First-principles data

| compound | symmetry | theory | result |
|---|---|---|---|
| CuGa₅O₈ | F4̄3m, #216 | hybrid DFT (HSE06) | unit-cell volume 576.8 Å³; number of atoms in the cell 56 |
| Sc₄SeS₃ | Cmmm, #65 | DFT (r2SCAN) | unit-cell volume 295.3 Å³; number of atoms in the cell 16; volume per atom 18.46 Å³ |
| MoC | P6₃/mmc, #194 | PET-OMat-S (machine-learned potential) | unit-cell volume 41.99 Å³; number of atoms in the cell 4 |
| NH₄YbP₂O₇ | P2₁/c, #14 | DFT (r2SCAN) | unit-cell volume (Z = 4) 687.0 Å³; volume per atom 11.45 Å³ |
| Ti2Si3C5 | P3m1 | DFT-PBE | unit-cell volume 116.1 Å³; number of atoms in the cell 10 |
| CsCl-type RhGa | - | r2SCANh | unit-cell volume (2 atoms) 26.82 Å³ |
| Na4Al4Si19 | I-43m | DFT (r2SCAN) | unit-cell volume 1104 Å³; number of formula units Z 2 |
| Mo₂NiPt | Pmm2, #25 | DFT (r2SCAN) | unit-cell volume (4 atoms) 56.54 Å³ |
| Hf2O(PO4)2 | I4/m | DFT (r2SCAN) | unit-cell volume 530.4 Å³; number of formula units Z 2; volume per atom 20.40 Å³ |
| NaScBi₂As₂ | Pmm2, #25 | PET-OMat-S (machine-learned potential) | unit-cell volume (Z = 1) 156.9 Å³; volume per atom 26.15 Å³ |
| PtNiAl₂ | I4̄m2, #119 | vdW-DF | unit-cell volume 113.0 Å³; number of atoms in the cell 8 |
| FeNi₄Cd₃ | P4/mmm, #123 | MACE-MPA-0 (machine-learned potential) | unit-cell volume 116.0 Å³; number of atoms in the cell 8; volume per atom 14.51 Å³ |
| RbKLiAlH₆ | R3̄m, #166 | DFT (r2SCAN) | unit-cell volume (hexagonal axes) 768.6 Å³; number of atoms in the cell 60 |
| Ge₃Si₃N₈ | Pm, #6 | PET-OMat-S (machine-learned potential) | unit-cell volume (14 atoms) 162.8 Å³; volume per atom 11.63 Å³ |
| ZrWC | P3m1 | SevenNet-l3i5 (machine-learned potential) | unit-cell volume (3 atoms) 43.77 Å³ |
| ScAuAg | I4mm, #107 | hybrid DFT (HSE06) | unit-cell volume (6 atoms) 111.2 Å³; volume per atom 18.53 Å³ |